Computed values

## ordered Hg₀.₂₅Cd₀.₇₅Cl₂ [R3̄m, rhombohedral], Cdᵢ defect
r2SCAN+rVV10 with HSE06 band edges results
unpaired electron count at charge +2: 0.00
unpaired electron count at charge +1: 1
unpaired electron count at charge 0: 0.00

## ZrRhSb [F4̄3m, cubic], N_Sb defect
r2SCAN with HSE06 band edges results
unpaired electron count at charge 0: 0.00
unpaired electron count at charge -1: 1
unpaired electron count at charge -2: 0.00
unpaired electron count at charge -3: 1

## chalcopyrite CdSnP2 [I-42d], P vacancy
r2SCAN+rVV10 with HSE06 band edges results
unpaired electron count at charge +1: 0.00
unpaired electron count at charge 0: 1
unpaired electron count at charge -1: 0.00

## KGaH₄ [Pnma, orthorhombic], Hᵢ defect
r2SCAN with HSE06 band edges results
unpaired electron count at charge +1: 0.00
unpaired electron count at charge 0: 1
unpaired electron count at charge -1: 0.00

## AlSnSbO₆ [P3̄1c, trigonal], V_Sb defect
r2SCAN with HSE06 band edges results
remark: further charges may be stable
unpaired electron count at charge +3: 2
unpaired electron count at charge +2: 1
unpaired electron count at charge 0: 1
unpaired electron count at charge -1: 2
unpaired electron count at charge -3: 2
unpaired electron count at charge -4: 1

## NaLi2CuBr4 [I-42m], interstitial Li
r2SCAN+rVV10 with HSE06 band edges results
remark: further charges may be stable
unpaired electron count at charge +1: 0.00
unpaired electron count at charge 0: 1

## Ca5Sn2As6 [Pbam], Sb on Sn's site
r2SCAN+rVV10 with HSE06 band edges results
unpaired electron count at charge +1: 0.00
unpaired electron count at charge 0: 1
unpaired electron count at charge -1: 0.00

## SrSnV2O8 [C2/c], La on Sr's site
r2SCAN with HSE06 band edges results
remark: further charges may be stable
unpaired electron count at charge +1: 0.00
unpaired electron count at charge 0: 1